Ru4InSb12 (space group Im-3), Sb-121 Moessbauer spectrometry / r2SCAN meta-GGA / Sb isomer shift relative to InSb: -0.67 mm/s / quadrupolar coupling constant at the Sb nucleus: 8.85 mm/s / zz component of the Sb electric-field-gradient tensor in its principal axis system: -20.2 ×10²¹ V/m² / EFG asymmetry parameter η at the Sb site: 0.46
Sc3CuO6 (space group P-1), -1.5% biaxial strain in the (010) plane / r2SCAN meta-GGA / frequency of the lowest Γ-point optical mode (negative values denote imaginary frequencies): 150.2 1/cm
Zn2SnO4(101) [spinel (111)]/cubic HfO2(111) / r2SCAN+rVV10 / shortest nearest-neighbour distance across the interface: 1.85 Å
Na3BeAlSi2O8 (space group P2_12_12) / the RPA on formation and cohesion (on r2SCAN's orbitals) / cohesive energy in the random-phase approximation: 5.43 eV per atom / formation energy in the random phase approximation: -2.90 eV per atom